Simulation summary

crystal  symmetry  functional  result
RuIrGe  #189  TM  volume of the conventional unit cell 130.0 Å³; number of atoms in the cell 9; volume per atom 14.44 Å³
ZnMg$_{2}$  #225  r2SCAN  conventional cell volume 264.4 Å³; number of atoms in the cell 12
L21 InAu$_{2}$Lu  -  r2SCAN  cell volume V (Z = 4) 324.0 Å³; volume per atom 20.25 Å³
AlCoNbLi  #216  r2SCAN  cell volume 207.1 Å³; number of atoms in the cell 16
H2TaNbO6  R3  SevenNet-0 (machine-learned potential)  volume of the conventional unit cell (hexagonal axes, 30 atoms) 275.3 Å³
ordered Nb$_{0.5}$Ta$_{0.5}$B  #123  PBE  unit cell volume 48.78 Å³; number of atoms in the cell 4; volume per atom 12.20 Å³
c-indium(III) oxide  -  r2SCAN  conventional cell volume (Z = 16) 1047 Å³
Ca$_{2}$SrNa$_{3}$AsSb$_{2}$  #38  PBEsol  unit cell volume 498.1 Å³; number of formula units Z 2
hexagonal nickel nitride  -  r2SCAN  volume of the conventional unit cell 76.79 Å³; number of formula units Z 2
Sn$_{2}$Ga$_{2}$In$_{7}$  #12  r2SCAN  cell volume 559.7 Å³; number of formula units Z 2
Ni$_{2}$CaP$_{4}$  #70  PBEsol  cell volume (56 atoms) 891.0 Å³
GaZn$_{3}$N$_{4}$  #215  BEEF-vdW  cell volume (Z = 1) 98.60 Å³; volume per atom 12.33 Å³